First-principles data

Compound  Space group  System  Theory  Remark  Result
cassiterite (SnO2)  -  Sb_Sn–V_Sn pair  DFT (r2SCAN)  Sb_Sn–v_Sn can rearrange into a lower defect  lowest obtained energy ΔE_min at 4.76 Å defect spacing and charge -3, measured from the closest-pair configuration 0.90 eV
CaLaPH2  Cmcm  -  DFT (r2SCAN)  -  average electron effective mass 0.42 m_0
realgar (As4S4)  P21/c  N_S defect  r²SCAN+rVV10, against HSE06's band edges  -  defect luminescence band maximum 1.43 eV; classical carrier capture barrier ΔE_b 3.52 eV
La4AsS2  Cmcm  -  r²SCAN+rVV10  -  volume 28 Å^3/atom
BaBiO(BO3)  Pnma  -  DFT (r2SCAN)  -  static relative permittivity 16
rhombohedral AgInO2(11-20) on a hexagonal WS2(0001) substrate  -  -  r²SCAN+rVV10 with HSE06 band edges  -  valence band lineup (film measured from the substrate) -0.23 eV; conduction band lineup (film measured from the substrate) -0.11 eV
Ra2YbMoO6  R-3m  -  r²SCAN+U  -  magnetic moment per atom 0.0 μB per atom
Ta2CoP  P21/m  -  DFT (r2SCAN)  -  g(E_F) 0.47 per eV per atom